crystal, space group, functional, result
Zr2Nb2Ge3, C2/m, HISS, unit-cell volume (14 atoms) 254.1 Å³; volume per atom 18.15 Å³
Ni5Rh3, Cmmm, DFT (r2SCAN), unit-cell volume 192.0 Å³; number of atoms in the cell 16; volume per atom 12.00 Å³
Ca2TiGeN4, I-4, DFT (PBEsol), unit-cell volume 219.1 Å³; number of atoms in the cell 16
ordered Hf0.25Zr0.75C, Pm-3m, DFT (r2SCAN), unit-cell volume 103.4 Å³; number of atoms in the cell 8
Mg2SSe, Pmn2_1, mBEEF, unit-cell volume 194.2 Å³; number of formula units Z 2
Y2WMoN6, Pc, DFT (r2SCAN), unit-cell volume (20 atoms) 242.2 Å³
Rh5Al, P4/mmm, PET-OMat-S (machine-learned potential), unit-cell volume 83.65 Å³; number of formula units Z 1
CaYLiS3, C2/m, PET-MAD-S 1.6 (machine-learned potential), unit-cell volume 511.1 Å³; number of formula units Z 4; volume per atom 21.30 Å³
Cu2NS4, Pca21, r2SCAN+rVV10, unit-cell volume 941.4 Å³; number of formula units Z 8; volume per atom 16.81 Å³
BeZn3S3Te, P3m1, hybrid DFT (HSE06), unit-cell volume (8 atoms) 165.3 Å³; volume per atom 20.66 Å³
Cd6HgSe7, R3m, DFT (r2SCAN), "unit-cell volume (hexagonal axes, 42 atoms) 1219 Å³"
Fe3AlB4, Pmmm, DFT (PBEsol), unit-cell volume 65.99 Å³; number of atoms in the cell 8
Cd6S2SeTe3, Cm, PET-OMAD-S+D3(BJ) (machine-learned potential), unit-cell volume 690.0 Å³; number of formula units Z 2
scheelite-type yttrium orthovanadate, -, DFT (PBEsol), unit-cell volume 279.2 Å³; number of atoms in the cell 24
MoWSi4, Cmmm, r2SCAN+SOC, unit-cell volume 160.6 Å³; number of atoms in the cell 12; volume per atom 13.39 Å³
sodium telluride, I4/mmm, PET-MAD-S 1.6+D3(BJ) (machine-learned potential), unit-cell volume (6 atoms) 186.0 Å³